Calculated properties

copper germanide (P6₃/mmc); DFT-r2SCAN; unit-cell volume (Z = 2) 99.04 Å³
Pb2ZrSnO6 (I4mm); SevenNet-l3i5 (machine-learned potential); unit-cell volume 293.8 Å³; number of formula units Z 2; volume per atom 14.69 Å³
Na₂CuBe₂O₄ (C2/m); DFT-r2SCAN; unit-cell volume 194.0 Å³; number of formula units Z 2
AgAlF₆ (C2/m); r2SCAN+rVV10; unit-cell volume 484.5 Å³; number of atoms in the cell 32
In₃GaPSb₂As (Pmm2); PET-OMat-S (machine-learned potential); unit-cell volume (8 atoms) 244.5 Å³
Cs₃Na₃H₄F₂ (Amm2); DFT (LDA); unit-cell volume 501.9 Å³; number of formula units Z 2
In2Al2P3As (R3m); mBEEF; unit-cell volume (hexagonal axes) 565.4 Å³; number of atoms in the cell 24
TlLaS2 (R-3m); r2SCAN+rVV10; unit-cell volume (hexagonal axes, 12 atoms) 346.1 Å³
magnesium indium selenide (P-42m); PBEsol+D3(BJ); unit-cell volume 184.6 Å³; number of formula units Z 1; volume per atom 26.37 Å³
Mo₄Ag (Fmmm); EAM (force field); unit-cell volume 322.5 Å³; number of formula units Z 4
ZnCdAl (P4mm); PBE+D3(BJ); unit-cell volume (Z = 1) 54.85 Å³
BaSn₂S₃ (I4/mmm); MS2; unit-cell volume (12 atoms) 331.8 Å³; volume per atom 27.65 Å³
CdZnS₂ (P3m1); DFT-PBEsol; unit-cell volume 87.28 Å³; number of formula units Z 1
CuSe₂NbO₇ (Cmcm); LDA+U; unit-cell volume 545.0 Å³; number of atoms in the cell 44
Sc₅C (R-3m); DFT-r2SCAN; unit-cell volume (hexagonal axes) 388.4 Å³; number of formula units Z 3
Mg₃Bi (Pm-3m); DFT-PBEsol; unit-cell volume (4 atoms) 94.98 Å³; volume per atom 23.75 Å³
K₃Ba₆BiSb₂O₃ (C2/m); DFT-PBEsol; unit-cell volume (Z = 2) 897.2 Å³
Hf2TaC3 (P-3m1); DFT-PBEsol; unit-cell volume 70.46 Å³; number of atoms in the cell 6
BeZn₂SSe₂ (P3m1); SevenNet-0 (machine-learned potential); unit-cell volume 123.4 Å³; number of atoms in the cell 6
HfSnS₂Se₂ (Cm); r2SCAN+D3(BJ); unit-cell volume (12 atoms) 294.8 Å³
NaCu₂LaP₂ (P-3m1); DFT-r2SCAN; unit-cell volume (Z = 1) 113.9 Å³
GdSnN (P4/nmm); DFT-PBEsol; unit-cell volume 127.2 Å³; number of atoms in the cell 6
Cu₃CoN (R3m); PET-OMat-S (machine-learned potential); unit-cell volume (hexagonal axes, Z = 3) 174.3 Å³
wurtzite zinc sulfide (P6₃mc); CHGNet 0.3.0+D3(BJ) (machine-learned potential); unit-cell volume (4 atoms) 78.19 Å³